Pd8Cu3 in C2/m by LDA -> near-Fermi-level density of states (DOS, window half-width ≈ 0.4 eV) 1.261 states/eV per atom
TiCo6Al5 in Cmmm by PBEsol -> near-Fermi-level density of states (DOS, window half-width ≈ 0.4 eV) 0.606 states/eV per atom, G_VRH 97.49 GPa, VRH Young's modulus 250.8 GPa, Poisson's ratio νH in the Hill approximation 0.286, polycrystalline longitudinal elastic wave velocity vl 7.094 km/s, polycrystalline shear wave velocity 3.882 km/s
SrMgCu2 in P63/mmc, neutral Sr vacancy, 32-atom cell by PBEsol -> near-Fermi-level density of states (DOS, window half-width ≈ 0.4 eV) 0.465 states/eV per atom
Pd4CrCu11 in Amm2, closely spaced impurity pair by r²SCAN -> near-Fermi-level density of states (DOS, window half-width ≈ 0.4 eV) 0.385 states/eV per atom, degree of spin polarisation around EF 23.99 %, M_tot per cell 7.752 μB, maximum local spin moment 3.479 μB, E_int of the pair (< 0 for attraction) 0.096 eV
ScRuPtSn in I-4m2, Pt_Sn^0 center, 32-atom host supercell by PBEsol -> near-Fermi-level density of states (DOS, window half-width ≈ 0.4 eV) 0.411 states/eV per atom
TaNb2SiC4 in P3m1, P3m1 configuration, 40% heteroatomic pairs by BEEF-vdW -> near-Fermi-level density of states (DOS, window half-width ≈ 0.4 eV) 0.419 states/eV per atom
Mg3ZnGa4 in P-1 by HSEsol -> near-Fermi-level density of states (DOS, window half-width ≈ 0.4 eV) 0.302 states/eV per atom
CdI2-type titanium ditelluride, Ge_Ti center, substituted fraction x = 1/9 by rVV10 -> near-Fermi-level density of states (DOS, window half-width ≈ 0.4 eV) 0.526 states/eV per atom